Compound & Space group & Functional & Wire grid polarizer contrast ratio at 365 nm [dB] & Optical transmission through the wire-grid polarizer (WGP) at 365 nm [%] \\
\hline
tetragonal Hf2TiIr3BiSb2 & I-4m2 & Meep, on r²SCAN with the gap of HSE06 & 53.6 & 57 \\
cubic PuIn3 & Pm-3m & Meep, on r²SCAN & 23.4 & 67 \\